Simulation summary

MgAl2Se2S2 (space group No. 166) / r2SCAN+rVV10, averaged at 300 K / average effective mass of holes 2.82 m_e